First-principles data

Q: What does r2SCAN+rVV10 give for Ti₂AlC(0001) (P6₃/mmc) on boron arsenate (100) (I4̄)?
A: The shortest distance across is 1.92 Å and the interface dipole is -1.48 eV.

Task: estimate the DFT-r2SCAN result for MgZn (Cmmm, no. 65).
Answer: volume 17.4 Å³/atom